According to r2SCAN, CoSn4Bi (#15) has an E_hull of 197 meV per atom, a cohesive energy of the solid of 3.15 eV atom⁻¹, a N(EF) of 0.55 per eV per atom, a bare Sommerfeld coefficient of 7.80 mJ/(mol K²), a density of 7.85 g/cm^3 and a formation energy with SOC of 0.201 eV atom⁻¹.
According to r2SCAN, Mg3Ga3Sn (#65) has an E_hull of 121 meV per atom, a cohesive energy of the solid of 2.48 eV atom⁻¹, a N(EF) of 0.30 per eV per atom, a bare Sommerfeld coefficient of 5.04 mJ/(mol K²), a density of 4.64 g/cm^3 and a formation energy with SOC of -0.061 eV atom⁻¹.
At the r2SCAN level, FeCo2SnN (P4/mmm) shows an E_hull of 169 meV per atom, a cohesive energy of the solid of 4.36 eV atom⁻¹, a N(EF) of 0.27 per eV per atom, a bare Sommerfeld coefficient of 3.15 mJ/(mol K²), a density of 8.88 g/cm^3 and a formation energy with SOC of 0.079 eV atom⁻¹.
According to r2SCAN, ScMg6Zr (#123) has an E_hull of 10 meV per atom, a cohesive energy of the solid of 2.52 eV atom⁻¹, a N(EF) of 0.26 per eV per atom, a bare Sommerfeld coefficient of 4.80 mJ/(mol K²) and a density of 2.60 g/cm^3.
According to r2SCAN, V5RhGe2 (#115) has an E_hull of 0.0 meV per atom, a cohesive energy of the solid of 5.03 eV atom⁻¹, a N(EF) of 0.76 per eV per atom, a bare Sommerfeld coefficient of 14.24 mJ/(mol K²) and a density of 7.88 g/cm^3.
According to r2SCAN, Nb6Co16Si7 (Fm-3m) has an E_hull of 0.0 meV per atom, a cohesive energy of the solid of 5.53 eV atom⁻¹, a N(EF) of 0.63 per eV per atom, a bare Sommerfeld coefficient of 43.2 mJ/(mol K²) and a density of 8.10 g/cm^3.
At the r2SCAN level, AgZnIn2 (#166) shows an E_hull of 98 meV per atom, a cohesive energy of the solid of 2.24 eV atom⁻¹, a N(EF) of 0.29 per eV per atom, a bare Sommerfeld coefficient of 2.76 mJ/(mol K²) and a density of 8.12 g/cm^3.
According to r2SCAN, CaY2Mg2 (#63) has an E_hull of 44 meV per atom, a cohesive energy of the solid of 2.79 eV atom⁻¹, a N(EF) of 0.83 per eV per atom, a bare Sommerfeld coefficient of 9.75 mJ/(mol K²) and a density of 2.93 g/cm^3.
At the r2SCAN level, Ba2In3Al4Sn (#115) shows an E_hull of 42 meV per atom, a cohesive energy of the solid of 3.26 eV atom⁻¹, a N(EF) of 0.23 per eV per atom, a bare Sommerfeld coefficient of 5.4 mJ/(mol K²), a density of 5.22 g/cm^3 and a formation energy with SOC of -0.370 eV atom⁻¹.
At the r2SCAN level, CoRhSb2 (#51) shows an E_hull of 126 meV per atom, a cohesive energy of the solid of 4.07 eV atom⁻¹, a N(EF) of 0.46 per eV per atom, a bare Sommerfeld coefficient of 4.40 mJ/(mol K²), a density of 9.30 g/cm^3 and a formation energy with SOC of -0.247 eV atom⁻¹.
At the r2SCAN level, Fe2Pt6B (Fm-3m) shows an E_hull of 45 meV per atom, a cohesive energy of the solid of 5.77 eV atom⁻¹, a N(EF) of 0.30 per eV per atom, a bare Sommerfeld coefficient of 6.30 mJ/(mol K²), a density of 16.69 g/cm^3 and a formation energy with SOC of -0.230 eV atom⁻¹.
According to r2SCAN+rVV10, PaSnS4 (C2/m) has an E_hull of 123 meV per atom, a cohesive energy of the solid of 4.90 eV atom⁻¹, a N(EF) of 0.47 per eV per atom, a bare Sommerfeld coefficient of 6.66 mJ/(mol K²), a density of 5.10 g/cm^3 and a formation energy with SOC of -1.139 eV atom⁻¹.
At the r2SCAN level, Nb6Cr5Mn (#71) shows an E_hull of 147 meV per atom, a cohesive energy of the solid of 4.80 eV atom⁻¹, a N(EF) of 0.82 per eV per atom, a bare Sommerfeld coefficient of 23.2 mJ/(mol K²) and a density of 8.15 g/cm^3.
At the r2SCAN level, EuOs4B4 (#86) shows an E_hull of 0.0 meV per atom, a cohesive energy of the solid of 6.97 eV atom⁻¹, a N(EF) of 0.64 per eV per atom, a bare Sommerfeld coefficient of 13.50 mJ/(mol K²), a density of 13.87 g/cm^3 and a formation energy with SOC of -0.355 eV atom⁻¹.
According to r2SCAN, Ru2AlSi (#123) has an E_hull of 0.0 meV per atom, a cohesive energy of the solid of 5.98 eV atom⁻¹, a N(EF) of 0.41 per eV per atom, a bare Sommerfeld coefficient of 3.84 mJ/(mol K²) and a density of 8.40 g/cm^3.
At the r2SCAN level, CrPd12Al3 (#123) shows an E_hull of 36 meV per atom, a cohesive energy of the solid of 4.46 eV atom⁻¹, a N(EF) of 0.73 per eV per atom, a bare Sommerfeld coefficient of 27.4 mJ/(mol K²) and a density of 10.05 g/cm^3.